Computed values

Compound; Symmetry; Theory; Remark; Result
K3PuP2S8; P21/c; r2SCAN+rVV10 shifted to the HSE06 gap; -; "absorption threshold for vertical transitions at α = 1 μm⁻¹ 2.79 eV; calculated optical absorption onset relative to Eg 0.00 eV; absorption threshold for vertical transitions at α = 10 μm⁻¹ 5.25 eV; direct contribution to the absorption coefficient at 589 nm 0.00 per μm; ideal PCE at 0.5 μm absorber thickness (direct transitions only) 4.6 %"
Si44C26O6H24 glass (at.%, 2.116 g/cc); -; r2SCAN+rVV10; a learned potential made the glass; "minimum thermal conductivity κ_min at 300 K from the Cahill model 1.3 W/mK; Cahill–Pohl κ_min in the high-temperature limit 1.6 W/mK; vL 7.11 km/s; transverse sound velocity vt 4.37 km/s"